Simulation summary

Formula; Space group; Theory; Result
cubic aluminum antimonide; -; PET-OMAD-S+D3(BJ) (machine-learned potential); "volume of the unit cell (8 atoms) 225.6 Å³; volume per atom 28.20 Å³"
CoCu2Ti4; R-3m; DFT-HSE06; "cell volume (hexagonal axes) 314.8 Å³; number of atoms in the cell 21"
hexagonal AlHfNiPd; P-6m2, hexagonal; DFT-PBEsol; "unit cell volume 122.4 Å³; number of atoms in the cell 8; volume per atom 15.30 Å³"
monoclinic Ag₂AuCu₃Zn₈; Pm, monoclinic; DFT-PBEsol; "cell volume 203.3 Å³; number of atoms in the cell 14; volume per atom 14.52 Å³"
cubic Co₂GaV; Fm-3m, cubic; BEEF-vdW; "cell volume V 193.6 Å³; number of formula units Z 4"
orthorhombic CoO₆TeW; P2₁2₁2, orthorhombic; r2SCAN+U+rVV10; unit cell volume (18 atoms) 230.4 Å³
monoclinic Ag₂BiSbSe₄; P2/m, monoclinic; DFT-r2SCAN; "conventional cell volume 195.0 Å³; number of formula units Z 1"
rhombohedral InPSeZn; R3m, rhombohedral; DFT-r2SCAN; "cell volume V (hexagonal axes, 12 atoms) 293.0 Å³; volume per atom 24.42 Å³"
trigonal Mn₄NbW; P-3m1, trigonal; BLYP; unit-cell volume (12 atoms) 158.6 Å³
tetragonal AlAs₄Ga₂In; P-4m2, tetragonal; PET-OMAD-S (machine-learned potential); "volume of the conventional unit cell 192.8 Å³; number of formula units Z 1"
monoclinic gallium niobate; C2/m, monoclinic; DFT-HSE06; "unit cell volume 297.3 Å³; number of atoms in the cell 24"
monoclinic F₇O₄Ta₃; C2/m, monoclinic; r2SCAN+rVV10; "cell volume V 382.5 Å³; number of atoms in the cell 28; volume per atom 13.66 Å³"
orthorhombic AlIn₃Sb₄; Amm2, orthorhombic; DFT-r2SCAN; unit cell volume (16 atoms) 538.8 Å³
hcp lutetium; -; BLYP; "unit cell volume (2 atoms) 59.54 Å³; volume per atom 29.77 Å³"
orthorhombic NTe₂Th; Cmcm, orthorhombic; optB86b-vdW; "volume of the unit cell 417.9 Å³; number of formula units Z 4; volume per atom 26.12 Å³"
monoclinic FO₂Tl₂V; C2/m, monoclinic; PBE+U; "cell volume 379.0 Å³; number of atoms in the cell 24"